DFT results

DFT-HSE06 predicts that C4H4N8 in P21/c has a theoretical energy band gap of 3.96 eV.
DFT-HSE06 predicts that FrTlH in R-3m has a theoretical energy band gap of 0.00 eV.
DFT-HSE06 predicts that Rb4Mg3SnCl12 in Im-3m has a theoretical energy band gap of 4.61 eV.
r2SCAN+SOC predicts that TiMnPtIn in F-43m (remark: doubtful) has a theoretical energy band gap of 0.00 eV.